Computed values

According to HSE06 + spin-orbit coupling, Cu₂GeO₃ [#44] has a relaxation-time-normalized electrical conductivity of the undoped crystal at 900 K of 0.0037 ×10¹⁸ per Ω m s. According to r²SCAN + spin-orbit coupling, hexagonal antiperovskite Ba₃SbN (remark: The undoped crystal's own electrons and holes change the coefficient by 10 μV/K or more up to 10¹⁸ per cm³ at 900 K, and the second set's often at heavier doping and lower temperature too. Those values hang on the gap, and on giving electrons and holes the same relaxation time. r2SCAN usually makes a gap too narrow. HSE06 gives these bands a gap of 1.30 eV) has a relaxation-time-normalized electrical conductivity of the undoped crystal at 600 K of 0.00023 ×10¹⁸ per Ω m s and a relaxation-time-normalized electrical conductivity of the undoped crystal at 900 K of 0.011 ×10¹⁸ per Ω m s. According to r²SCAN + spin-orbit coupling, marcasite-type RuP2 [Pnnm] (remark: The undoped crystal's own electrons and holes change the coefficient by 10 μV/K or more up to 10¹⁸ per cm³ at 600 K and up to 10¹⁹ at 900 K, and the second set's often at heavier doping and lower temperature too. Those values hang on the gap, and on giving electrons and holes the same relaxation time. r2SCAN usually makes a gap too narrow. HSE06 gives these bands a gap of 1.05 eV) has an intrinsic c-axis conductivity per unit relaxation time (σ_c/τ) at room temperature of 2e-05 ×10¹⁸ per Ω m s, an intrinsic c-axis conductivity per unit relaxation time (σ_c/τ) at T = 600 K of 0.024 ×10¹⁸ per Ω m s and an intrinsic c-axis conductivity per unit relaxation time (σ_c/τ) at T = 900 K of 0.34 ×10¹⁸ per Ω m s. According to r²SCAN + spin-orbit coupling, LaCuSe₂ [#14] has an undoped electrical conductivity over relaxation time along the best-conducting direction at 600 K of 6.5e-05 ×10¹⁸ per Ω m s, an undoped electrical conductivity over relaxation time along the best-conducting direction at 900 K of 0.0047 ×10¹⁸ per Ω m s, an undoped electrical conductivity normalised by relaxation time τ (second principal axis, 600 K) of 3.6e-05 ×10¹⁸ per Ω m s, an undoped electrical conductivity normalised by relaxation time τ (second principal axis, 900 K) of 0.0034 ×10¹⁸ per Ω m s, an undoped electrical conductivity over relaxation time along the third principal axis at 600 K of 2e-05 ×10¹⁸ per Ω m s and an undoped electrical conductivity over relaxation time along the third principal axis at 900 K of 0.0018 ×10¹⁸ per Ω m s. At the r²SCAN + spin-orbit coupling level, MgCdTe₂ [#156] shows a σ_a/τ (undoped, 900 K) of 0.00017 ×10¹⁸ per Ω m s and an intrinsic c-axis conductivity per unit relaxation time (σ_c/τ) at T = 900 K of 0.00012 ×10¹⁸ per Ω m s. At the HSE06 + spin-orbit coupling level, Ba₂SrCa₃Te₆ [#12] shows a relaxation-time-normalized electrical conductivity of the undoped crystal at 900 K of 4.3e-05 ×10¹⁸ per Ω m s. According to HSE06 + spin-orbit coupling, zirconium pentatelluride [#8] has a relaxation-time-normalized electrical conductivity of the undoped crystal at room temperature of 0.0043 ×10¹⁸ per Ω m s, a relaxation-time-normalized electrical conductivity of the undoped crystal at 600 K of 0.29 ×10¹⁸ per Ω m s and a relaxation-time-normalized electrical conductivity of the undoped crystal at 900 K of 1.6 ×10¹⁸ per Ω m s. At the r²SCAN + spin-orbit coupling level, Ba9Ge4O [I4/m] (remark: The undoped crystal's own electrons and holes change the coefficient by 10 μV/K or more up to 10¹⁸ per cm³ at 300 K, up to 10²⁰ at 600 K and up to 10²⁰ at 900 K, and the second set's often at heavier doping and lower temperature too. Those values, of which some even have their sign reversed, hang on the gap, and on giving electrons and holes the same relaxation time. r2SCAN usually makes a gap too narrow. HSE06 gives these bands a gap of 0.39 eV) shows a relaxation-time-normalized electrical conductivity of the undoped crystal at room temperature of 0.0051 ×10¹⁸ per Ω m s, a relaxation-time-normalized electrical conductivity of the undoped crystal at 600 K of 0.37 ×10¹⁸ per Ω m s and a relaxation-time-normalized electrical conductivity of the undoped crystal at 900 K of 1.8 ×10¹⁸ per Ω m s. At the HSE06 + spin-orbit coupling level, CuPtAsS₂ [#36] shows a relaxation-time-normalized electrical conductivity of the undoped crystal at room temperature of 0.00038 ×10¹⁸ per Ω m s, a relaxation-time-normalized electrical conductivity of the undoped crystal at 600 K of 0.067 ×10¹⁸ per Ω m s and a relaxation-time-normalized electrical conductivity of the undoped crystal at 900 K of 0.51 ×10¹⁸ per Ω m s. At the r²SCAN+U + spin-orbit coupling level, Ba2NiPtO6 [P-3m1] (remark: The undoped crystal's own electrons and holes change the coefficient by 10 μV/K or more up to 10¹⁹ per cm³ at 900 K, and the second set's often at heavier doping and lower temperature too. Those values, of which some even have their sign reversed, hang on the gap, and on giving electrons and holes the same relaxation time. HSE06 gives these bands a gap of 2.47 eV; The holes are so heavy that they may hop rather than move in bands, which the calculation assumes) shows a σ_a/τ (undoped, 600 K) of 0.00010 ×10¹⁸ per Ω m s, a σ_a/τ (undoped, 900 K) of 0.0077 ×10¹⁸ per Ω m s, an intrinsic c-axis conductivity per unit relaxation time (σ_c/τ) at T = 600 K of 0.00012 ×10¹⁸ per Ω m s and an intrinsic c-axis conductivity per unit relaxation time (σ_c/τ) at T = 900 K of 0.0095 ×10¹⁸ per Ω m s. At the r²SCAN + spin-orbit coupling level, CaIr2B2 [Fddd] (remark: The undoped crystal's own electrons and holes change the coefficient by 10 μV/K or more up to 10²¹ per cm³ at 300 K, up to 10²¹ at 600 K and up to 10²¹ at 900 K, and the second set's often at heavier doping and lower temperature too. Those values hang on the overlap, and on giving electrons and holes the same relaxation time. r2SCAN can close a real gap. HSE06 gives these bands no gap) shows a σ_a/τ (undoped, 300 K) of 90 ×10¹⁸ per Ω m s, a σ_a/τ (undoped, 600 K) of 91 ×10¹⁸ per Ω m s, a σ_a/τ (undoped, 900 K) of 93 ×10¹⁸ per Ω m s, a ratio of b-axis electrical conductivity to relaxation time at room temperature without doping of 180 ×10¹⁸ per Ω m s, a ratio of b-axis electrical conductivity to relaxation time at 600 K without doping of 180 ×10¹⁸ per Ω m s and a ratio of b-axis electrical conductivity to relaxation time at 900 K without doping of 180 ×10¹⁸ per Ω m s. At the HSE06 + spin-orbit coupling level, Ca₅As₃F [#140] shows a relaxation-time-normalized electrical conductivity of the undoped crystal at 900 K of 0.00067 ×10¹⁸ per Ω m s.